Computed values

[LDA] intermetallic Pt₅Cu₄ [#139]: calculated bandgap = 0.00 eV
[SevenNet-0 (machine-learned potential)] scandium lead titanium oxide Sc₂PbTiO₆ [#146]: lowest zone-centre optic mode frequency (negative when imaginary) = 79.01 cm-1
[HSE06] scandium telluride ScTe [#194], +0.8% (0001) biaxial strain: calculated bandgap = 0.00 eV
[HSE06+BSE] CaHF [P4222]: E_B of the lowest-lying direct exciton = 1.240 eV, energy of the lowest optically active exciton = 3.420 eV, energy at which optical absorption first reaches 10 per micrometre = 3.262 eV, power reflection coefficient at 589 nm = 8.867 %, refractive index at a wavelength of 589 nm = 1.848
[r²SCAN] gadolinium silver silicide Gd₂AgSi₃ [#44]: electron occupation of the 3p subshell per silicon atom = 3.0, barycentre of the filled part of the Si 3p band referenced to the Fermi energy = -3.57 eV
[r²SCAN] barium strontium palladium oxide BaSrPdO₃ [#12]: average Bader volume per Ba atom = 23.0 Å^3, average Bader volume per Sr atom = 16.5 Å^3, average Bader volume per Pd atom = 16.7 Å^3, average Bader volume per O atom = 13.8 Å^3
[r²SCAN] Mg2Al3Si2 [C2/m]: unscreened free-carrier plasma energy ħω_p = 6.49 eV, minimum principal-axis bare plasma energy ħω_p,min = 5.13 eV, first (lowest) plasmon energy = 15.47 eV, quasi-static Q_LSPR (−ε_1/ε_2) at 633 nm = 0.53, total solar absorptance of an opaque surface = 27 %, luminous transmittance of a 10 nm thick film = 12 %
[r²SCAN] barium calcium zinc sulfide BaCa₂ZnS₄ [#63]: bulk-to-shear modulus ratio = 1.76, longitudinal sound velocity = 5.23 km/s, S-wave velocity V_S = 2.97 km/s, average sound speed v_avg = 3.30 km/s, Debye temperature = 340 K, minimal lattice thermal conductivity (k_min) = 0.74 W m⁻¹ K⁻¹